Computed values

Formula & Symmetry & Functional & E$_{hull}$ [meV atom⁻¹] & Cohesion energy [eV atom⁻¹] & DOS at the Fermi level [per eV per atom] & Unrenormalised electronic heat capacity coefficient [mJ/(mol K²)] & ρ [g/cm3] & ΔE$_{f}$ with SOC [eV atom⁻¹] \\
\hline
Lu$_{7}$Pd$_{2}$Te$_{2}$ & No. 44 & r²SCAN & 0.0 & 4.79 & 0.77 & 19.8 & 10.05 & -0.877 \\